First-principles data

At the GGA-PBEsol level, La1 Nb1 O6 Pb2 [Fm-3m, #225] shows a unit-cell volume of 630.2 Å³ and a number of atoms in the cell of 40.
According to MACE-MPA-0 (machine-learned potential), Ga2 Sc1 Zr3 [P-4m2, #115] has a unit-cell volume (Z = 1) of 124.8 Å³.
At the HSE level, Ag2HgSiSTe3 [Cm] shows a unit-cell volume of 477.2 Å³ and a number of atoms in the cell of 16.
According to r2SCAN+U, Ag2 Mn1 O4 Zn1 [P2/c, #13] has a unit-cell volume (Z = 2) of 192.3 Å³.
At the PET-MAD-S 1.6 (machine-learned potential) level, Ca1 F8 Mg3 [Pm-3m, #221] shows a unit-cell volume (12 atoms) of 129.7 Å³.
At the GGA-PBEsol level, Ca4 Cu1 Pd3 [Pmm2, #25] shows a unit-cell volume (Z = 1) of 181.4 Å³.
According to r²SCAN, C1 K2 S3 [C2/c, #15] has a unit-cell volume (Z = 4) of 646.8 Å³.
According to GGA-PBEsol, Fr2 I5 Nb1 Se1 [I4mm, #107] has a unit-cell volume (18 atoms) of 729.5 Å³.